DFT results

compound  space group  system  method  remark  result
Cu₃NbTe₃S  R3m, rhombohedral  -  HSE06 + spin-orbit coupling  -  900 K conductivity-to-relaxation-time ratio (undoped) 0.0015 ×10¹⁸ per Ω m s
Ag(111)/CeO₂(111) interface  -  -  r2SCAN+rVV10 with HSE06 band edges  this method failed a lab check: a barrier's change between two metals on one substrate  Schottky barrier Φn 0.717 eV; Schottky barrier Φp 2.76 eV
SrAl₂C₂  P3̄m1, trigonal  (0001) biaxial strain, ε = -0.5%  DFT (PBEsol)  without LO-TO splitting  highest phonon wavenumber at q = 0 (without LO–TO splitting) 571 cm-1
CrMnB  Fddd  -  r2SCAN meta-GGA  -  logarithmic volume derivative of the magnetic moment 2.59; B 216 GPa
BiSiTe₃  R3̄, rhombohedral  holes  r2SCAN + spin-orbit coupling  The undoped crystal's own electrons and holes change the coefficient by 10 μV/K or more up to 10¹⁹ per cm³ at 600 K and up to 10¹⁹ at 900 K, and the second set's often at heavier doping and lower temperature too. Those values, of which some even have their sign reversed, hang on the gap, and on giving electrons and holes the same relaxation time. r2SCAN usually makes a gap too narrow. HSE06 gives these bands a gap of 0.39 eV  Seebeck coefficient (1e+18 cm⁻³ doping, 600 K) 112 μV/K; Seebeck coefficient (1e+19 cm⁻³ doping, 600 K) 314 μV/K; Seebeck coefficient (1e+20 cm⁻³ doping, 600 K) 172 μV/K; Seebeck coefficient (1e+21 cm⁻³ doping, 600 K) 53 μV/K
Rb₂BiPuSe₄  P2/m, monoclinic  -  r2SCAN+rVV10 shifted to the HSE06 gap  -  n∞ 2.47; ε_inf 6.11; index of refraction at 589 nm 2.67; long-wavelength birefringence 0.254; birefringence value (Δn) at λ = 589 nm 0.393; optical absorption edge at 1 μm⁻¹ (direct transitions only) 2.43 eV
LiBaMnS₃  P2₁/m, monoclinic  -  r2SCAN meta-GGA  -  calculated Eg^dir 0.60 eV
Ba₃Cr₂H₁₂  P3̄m1, trigonal  -  r2SCAN meta-GGA  -  E_above_hull 11 meV/atom; cohesive energy 2.85 eV per atom; density ρ 3.72 g/cm³